At the r2SCAN level, In12Sn3Bi [P4/mmm] shows a volume-specific absorption cross-section σ$_{abs}$/V of a small sphere in H₂O (400–700 nm) of 5.0 μm²/μm³ and a volume-specific absorption cross-section σ$_{abs}$/V of a small sphere in H₂O (700–1350 nm) of 1.5 μm²/μm³. At the HSE06 level, Mg2Ti2KrF14 [P-1] shows a position of the strongest Raman peak (HSE06) of 526 cm⁻¹, an absolute Raman efficiency of the dominant line above 50 cm⁻¹ at the HSE06 level of 76.6 10⁻⁹ per cm and steradian, a sum of HSE06 scattering efficiencies of all Raman peaks above 50 cm⁻¹ excluding longitudinal optical phonons of 190.0 10⁻⁹ per cm and steradian, a HSE06 area fraction of the strongest peak in the Raman spectrum of 40 % and a HSE06 maximum zone-center phonon frequency without the non-analytical term correction of 727 cm⁻¹.